Simulation summary

Formula & Symmetry & Theory & Remark & Result \\
\hline
L12 Ni₃Fe & Pm3̄m, no. 221 & WC & - & total spin moment 4.78 μB per formula unit \\
rhombohedral MnFe₃Co₃ & R3m, no. 160 & GGA-PBEsol & another spin order may be lower & total spin moment 8.15 μB per formula unit \\
orthorhombic Fe₂PtPd₃Ni₆ & Pmm2, no. 25 & LDA & another spin order may be lower & magnetic moment per formula unit 11.09 μB \\
Ni8AgAu & P2/m & PBEsol+SOC & another spin order may be lower & magnetic moment 4.81 μB/formula unit \\
BeB2O4 & Cc & HSE & - & total spin moment 0.00 μB/formula unit \\
hexagonal SrHgO₂ & P6₃/mmc, no. 194 & HSEsol & - & magnetic moment 0.00 μB/formula unit \\
MnFePt3Ni3 & C2/m & TASK & another spin order may be lower & net moment 10.68 μB/formula unit \\
orthorhombic potassium metaaluminate (KAlO₂) & Pna2₁, no. 33 & r²SCAN & - & net magnetic moment 0.00 μB/formula unit \\
rhombohedral Hf₂Mn₃Ni & R3̄m, no. 166 & r²SCAN & - & total magnetic moment 7.75 μB per formula unit \\
FrCoF6 & R-3 & GGA-PBEsol & another spin order may be lower & magnetic moment 2.0 μB per formula unit \\
Y4NiPt3 & Pm & r²SCAN & - & net magnetic moment 0.00 μB per formula unit \\
hexagonal ThMn₃Ni₂ & P6/mmm, no. 191 & r²SCAN & - & total spin moment per formula unit 0.00 μB \\
monoclinic C₇H₁₁MnN₂O₄P & P2₁, no. 4 & r2SCAN+rVV10 & - & total spin moment 0.00 μB per formula unit \\
trigonal Co₃AgAl₄ & P3m1, no. 156 & v2-sregTM & another spin order may be lower & total magnetic moment 4.39 μB/formula unit \\
TiCo6Ge5 & Cmmm & GGA-PBEsol & another spin order may be lower & magnetic moment 3.82 μB/formula unit \\
trigonal Zr₂AsO₂ & P3̄m1, no. 164 & r²SCAN & - & magnetic moment per formula unit 0.00 μB \\
orthorhombic Sr₂AgSc₂Ge₂VO₁₂ & Ibca, no. 73 & r²SCAN & - & magnetic moment per formula unit 0.00 μB \\
orthorhombic Mg₂Ni₅O₈ & Immm, no. 71 & r2SCAN+U & the magnetic order is undecided & total spin moment 2.1 μB/formula unit \\
tetragonal RbMnTe₂ & I4̄m2, no. 119 & GGA-PBEsol & - & total spin moment 4.0 μB/formula unit \\
orthorhombic Rb₂BaCdBi₂ & Pmc2₁, no. 26 & r2SCAN+rVV10 & - & total spin moment per formula unit 0.00 μB \\
tetragonal YTiInAl & P4mm, no. 99 & r2SCAN+D3(BJ)-ATM & not the ground state & net magnetic moment 1.02 μB per formula unit \\
trigonal vanadium(IV) telluride (VTe₂) & P3̄m1, no. 164 & r2SCAN+SOC & doubtful: the cells may be in different spin or electronic states, so their differences needn't come from the stated change; other calculations of this phase find no net moment & total spin moment 1.31 μB per formula unit \\
Na2SrRu12O24 & I4/m & r²SCAN & - & magnetic moment 3.13 μB per formula unit \\
NbSi & Immm & r²SCAN & - & total magnetic moment 0.00 μB/formula unit \\